{"compound": "C₂NiO₆Sr", "space_group": "R3̄", "method": "HSE06", "computed direct gap Eg^dir [eV]": 5.38}